Calculated properties

At the PBE+D3 level, AlB5As6 in Amm2 shows a volume of the unit cell of 471.3 Å³, a number of atoms in the cell of 24 and a volume per atom of 19.64 Å³.

According to vdW-DF2, D03 triiron silicide has a volume of the unit cell (16 atoms) of 186.1 Å³.

At the r²SCAN+U+rVV10 level, manganese selenite (MnSeO3) in Pnma shows a volume of the unit cell (Z = 4) of 244.4 Å³.

According to r²SCANh, AgMg23W7ReO48 in P1 has a volume of the unit cell of 816.8 Å³ and a number of atoms in the cell of 80.

At the MACE-MPA-0 (machine-learned potential) level, Ni6NAsBi2 in Fm-3m shows a volume of the unit cell (40 atoms) of 598.2 Å³.

According to optB88-vdW, Sb5O7I in P21/c has a volume of the unit cell of 1012 Å³, a number of atoms in the cell of 52 and a volume per atom of 19.47 Å³.

According to BLYP, TaTiO4 in Cmmm has a volume of the unit cell (Z = 2) of 140.9 Å³.

At the hybrid DFT (HSE06) level, Cs4Rb4ZnHgBi4 in C2/m shows a volume of the unit cell of 1543 Å³ and a number of formula units Z of 2.

According to DFT (r2SCAN), ZrNi4P2 in P4_2/mnm has a volume of the unit cell of 168.6 Å³ and a number of atoms in the cell of 14.

At the DFT-PBEsol level, PtIr3GeSi3 in Pm shows a volume of the unit cell (8 atoms) of 117.0 Å³.

At the r²SCAN+rVV10 level, MoCr7 in I4/mmm shows a volume of the unit cell of 189.3 Å³ and a number of atoms in the cell of 16.

According to r²SCAN0, NaCaP in F-43m has a volume of the unit cell of 308.8 Å³ and a number of formula units Z of 4.

According to DFT-PBEsol, VNbO4 in Cmmm has a volume of the unit cell of 129.2 Å³ and a number of atoms in the cell of 12.

According to SevenNet-l3i5 (machine-learned potential), CaInVF6 in P312 has a volume of the unit cell of 170.8 Å³ and a number of formula units Z of 1.

According to DFT (r2SCAN), MgZn2S3 in P3m1 has a volume of the unit cell of 123.4 Å³ and a number of formula units Z of 1.

According to DFT (r2SCAN), Sc2Zn16Ge in R3m has a volume of the unit cell (hexagonal axes) of 863.6 Å³ and a number of formula units Z of 3.

According to r²SCAN+U, CeMn2Ge4O12 in P4/nbm has a volume of the unit cell of 479.2 Å³, a number of atoms in the cell of 38 and a volume per atom of 12.61 Å³.

At the DFT-PBE level, Ga3Ge in P6_3/mmc shows a volume of the unit cell (8 atoms) of 152.5 Å³.

At the DFT-PBEsol level, Mg2MnSe3 in Imm2 (remark: not the ground state) shows a volume of the unit cell of 306.1 Å³, a number of atoms in the cell of 12 and a volume per atom of 25.50 Å³.

At the DFT (LDA) level, RuIr2 in P-3m1 shows a volume of the unit cell (3 atoms) of 40.57 Å³.

At the DFT (r2SCAN) level, Ba2YPtO6 in Fm-3m shows a volume of the unit cell of 585.2 Å³ and a number of atoms in the cell of 40.

At the DFT (r2SCAN) level, InB3As4 in P-43m shows a volume of the unit cell (Z = 1) of 137.2 Å³.

According to DFT (r2SCAN), Hf2Cr3CN4 in R-3m has a volume of the unit cell (hexagonal axes) of 309.1 Å³ and a number of formula units Z of 3.

According to rev-vdW-DF2, AlB4P3Sb2 in R3m has a volume of the unit cell (hexagonal axes, Z = 3) of 482.6 Å³.